According to r2SCAN + spin-orbit coupling, KIn2Br3 [I4/mmm] has a valence spin splitting of 0.00 meV, a valence spin splitting coefficient α of 0.00 eV Å, a conduction spin splitting of 0.00 meV and a conduction spin splitting coefficient α of 0.00 eV Å. At the r2SCAN level, CaLa4Pt4 [I4/m] (remark: metallic, and in good metals electrons carry most of the heat) shows a bulk over shear modulus of 2.40, a longitudinal sound speed of 3.02 km/s, a transverse sound speed of 1.57 km/s, a mean sound speed of 1.75 km/s, a Debye temperature of 169 K and a minimum lattice thermal conductivity of 0.36 W/(m K). At the r2SCAN level, PuOF(100) [P4/nmm] (outermost layer PuOF, subsurface PuOF) shows a tensile surface stress averaged over directions of 0.7 N/m. At the r2SCAN+rVV10 with HSE06 band edges level, hexagonal CuI(11-20) grown on AgYTe2(001) shows a valence offset (film less substrate) of -0.36 eV and a conduction offset (film less substrate) of 0.80 eV. At the r2SCAN level, Ti2CoPtSi2 [R3m] (keeping the Ti2CoNiSi2 lattice) shows a density of states within about 0.2 eV of the Fermi level of 0.487 states/eV per atom. At the r2SCAN level, CaLuCuSe2S [Cmcm] shows a mean Bader basin volume (Ca) of 14.1 Å³, a mean Bader basin volume (Lu) of 13.8 Å³, a mean Bader basin volume (Cu) of 13.4 Å³, a mean Bader basin volume (Se) of 30.8 Å³ and a mean Bader basin volume (S) of 25.4 Å³. At the r2SCAN+rVV10 level, Rb3TlW2S8 [P-3m1] shows an energy above hull of 72 meV/atom, a cohesive energy of 4.25 eV/atom, a density of 4.09 g/cm³ and a formation energy with spin-orbit coupling of -0.931 eV/atom. At the PET-OMat-S+D3(BJ) (machine-learned potential) level, Li2ClI [I-42d] (-3% biaxial strain in the (001) plane) shows an energy relative to the unstrained cell of 3.398 meV/atom and a mean in-plane stress, positive in tension of -0.722 GPa. According to r2SCAN+rVV10 shifted to the HSE06 gap, Ta2Se9 [C2/c] has a refractive index at long wavelengths of 3.09, an electronic permittivity of 9.52, a refractive index at 589 nm of 3.69, a birefringence at long wavelengths of 0.572, a birefringence at 589 nm of 1.769 and an onset of direct absorption at 1 per μm of 1.18 eV. According to r2SCAN+rVV10 with HSE06 band edges, P63/mmc AgAlO2(10-10) on F-43m ZnSe(110) has a valence offset (film less substrate) of -1.04 eV and a conduction offset (film less substrate) of -0.506 eV. At the PBEsol level, Pb2AlTaO6 [Fm-3m] shows a hole mass (harmonic mean over directions) of 0.429 m_e, a shear modulus (Hill average) of 97.32 GPa, a Young's modulus (Hill average) of 248.9 GPa, an elastic constant C11 of 295.0 GPa and an elastic constant C12 of 133.8 GPa. According to r2SCAN, A-type Tm2SiO5 has a rms displacement at 298 K (O, a) of 0.083 Å, a rms displacement at 298 K (O, b) of 0.075 Å and a rms displacement at 298 K (O, c) of 0.082 Å. According to r2SCAN+rVV10, C9H7BrCuN3O2 [P-1] has a bulk modulus of 23 GPa. According to r2SCAN+D3(BJ), a neutral N-on-C antisite in Ti4Si2CN [P-3m1] (32-atom cell, from the pure elements) has a defect formation energy of -2.0 eV. According to r2SCAN, VNi6Al [P4/mmm] has a mean Bader basin volume (V) of 8.9 Å³, a mean Bader basin volume (Ni) of 12.1 Å³ and a mean Bader basin volume (Al) of 5.2 Å³. As measured, unstrained HfO2 (phase not stated) has an electronic permittivity of 4 (refractive index squared) and a refractive index of 2.08 (at 600 nm, 298 K). According to r2SCAN, cotunnite HfO2 (-3% uniaxial strain parallel to [010]) has a lowest optical phonon at the zone centre (negative if imaginary) of 91.08 cm⁻¹, a mean electronic relative permittivity of 5.341 and a long-wavelength refractive index (mean over directions) of 2.311.